Simulation summary

r2SCAN+U predicts that Ba5Y8Ni4O21 [I4/m] has a compression modulus of 133 GPa. r2SCAN gives KZr$_2$F$_8$ [C2/m, no. 12] a compression modulus of 88 GPa.